Crystal  Space group  Method  Result
Pd3Cd4  Immm  MACE-MPA-0 (machine-learned potential)  unit-cell volume (Z = 2) 253.8 Å³
Gd₂AsO₅  P4/n, No. 85  r2SCAN  unit-cell volume 409.9 Å³; number of formula units Z 4
Sn₃In₃Cu₄Sb₂  R3m, No. 160  HSE06  unit-cell volume (hexagonal axes) 800.4 Å³; number of atoms in the cell 36
ZrYbF₆  Fm-3m, No. 225  PBE0  unit-cell volume (Z = 4) 654.7 Å³